{"formula": "Ge3Si3C2", "sg": "Pmm2, no. 25", "xc": "r2SCAN meta-GGA", "volume of the unit cell [Å³]": 126.8, "number of formula units Z": 1, "volume per atom [Å³]": 15.84}
{"formula": "Na3Ba3SbBi2", "sg": "P-62m", "xc": "vdW-DF-cx", "volume of the unit cell (9 atoms) [Å³]": 320.3, "volume per atom [Å³]": 35.59}